Calculated properties

crystal & space group & case & method & remark & result \\
\hline
TiCrGeO₆ & No. 102 & - & r2SCAN+U & - & theoretical density 5.08 g/cm3 \\
Sr$_{2}$BiI & #123 & lattice fixed to that of Ca$_{2}$BiI & DFT (PBEsol) & - & average distance from each atom to its closest neighbor 3.145 Å; mean distance between the strontium site and the 6 closest atoms 3.204 Å \\
rhombohedral Al4C3 & R-3m & -1% uniaxial strain along [1-100] & DFT (PBEsol) & - & elastic strain energy 1.068 meV per atom; σ$_{uniaxial}$ (tensile > 0) -2.857 GPa \\
In3Ga2AlSb6 & P-4m2 & Pb substituting for In (site 2 of 2), 1 in 6 & BEEF-vdW & - & calculated gap between the highest occupied and lowest unoccupied levels 0.000 eV \\
Ba$_{2}$TbNbO$_{6}$ & #87 & at T = 300 K & r2SCAN meta-GGA & - & κ$_{ph}$ ∥ a 1.6 W/(m·K); b-axis lattice thermal conductivity 1.6 W/(m·K); lattice thermal conductivity along the c axis 1.6 W/(m·K) \\
orthorhombic chromium(II) iodide & - & - & r2SCAN+U+rVV10 & - & magnetic moment 0.00 μB/atom \\
Co$_{7}$Ni & #225 & - & r2SCAN meta-GGA & - & lightness in the CIE L*a*b* color space 83; a* coordinate in CIELAB color space 2; yellowness (b*) 5; CIE 1976 a,b chroma 5 \\
2H-WSe2 & P63/mmc & - & GFN1-xTB (tight binding) & - & lowest zone-center optical phonon frequency (negative if imaginary) 23.78 cm^-1 \\
Mg$_{2}$TiPb & #123 & - & DFT (PBEsol) & - & Debye temperature Θ$_{D}$ from the average sound velocity 320.6 K \\
LaRhPdGe$_{2}$ & #129 & - & r2SCAN meta-GGA & - & free-carrier plasma frequency 4.44 eV; rms band velocity at the Fermi level 5.01 ×10⁵ m/s; figure of merit ρ$_{0λ}$ 13.0 ×10⁻¹⁶ Ω m²; minimum plasma energy ħω_p 2.91 eV; highest plasma frequency ω$_{p}$ in any direction 5.04 eV; product of resistivity and electron mean free path along the most favourable axis 10.2 ×10⁻¹⁶ Ω m² \\
Ba$_{2}$Sr$_{3}$In$_{5}$Sn & #187 & - & r2SCAN meta-GGA & - & electric field gradient (EFG) V$_{zz}$ at barium nuclei -0.52 ×10²¹ V/m²; η$_{Q}$(Ba) 0.00; size of the Ba NMR quadrupolar coupling C$_{Q}$ 2.97 MHz; highest ν$_{NQR}$(Ba) 1.48 MHz; electric field gradient (EFG) V$_{zz}$ at tin nuclei 1.59 ×10²¹ V/m²; η$_{Q}$(Sn) 0.00 \\
nitrogen (N) & #71 & under 3 GPa pressure & DFT-LDA & - & electron effective mass 1.58 m0 \\
HgZn$_{4}$SSe$_{4}$ & #160 & - & DFT (PBEsol) & - & bulk elastic modulus 63 GPa \\
CoNiAgCu & #25 & -1% uniaxial deformation along [001] & HSE06 hybrid DFT & - & magnetic moment 0.69 μB/atom \\
Rb$_{3}$(B$_{12}$H$_{12}$)Cl & #166 & p-type transport & r2SCAN + spin-orbit coupling & The holes are so heavy that they may hop rather than move in bands, which the calculation assumes & thermopower S with 1e+18 carriers/cm³ at 600 K 806 μV/K; thermopower S with 1e+19 carriers/cm³ at 600 K 608 μV/K; thermopower S with 1e+20 carriers/cm³ at 600 K 409 μV/K; thermopower S with 1e+21 carriers/cm³ at 600 K 210 μV/K \\
La$_{8}$GaGe$_{2}$ & #12 & - & r2SCAN meta-GGA & - & volume per atom 30.7 Å³ per atom \\